CsFe2OCl5 in P4/mmm, element: Fe; r²SCAN+U (U by linear response); band gap by r2SCAN with its own U alone 2.33 eV